- VCoRu2 [P4/mmm]: r2SCAN meta-GGA largest on-site spin moment (sphere-integrated) 1.34 μ_B
- K2SrCdSb2 (potassium strontium cadmium antimonide) [#26], holes in the valence band: r²SCAN+SOC (remark: The undoped crystal's own electrons and holes change the coefficient by 10 μV/K or more up to 10¹⁸ per cm³ at 600 K and up to 10¹⁹ at 900 K, and the second set's often at heavier doping and lower temperature too. Those values hang on the gap, and on giving electrons and holes the same relaxation time. r2SCAN usually makes a gap too narrow. HSE06 gives these bands a gap of 0.73 eV) maximum PF/τ at 300 K 4.1 ×10¹⁰ W/(m K² s), maximum PF/τ at 600 K 10 ×10¹⁰ W/(m K² s), maximum PF/τ at 900 K 16 ×10¹⁰ W/(m K² s)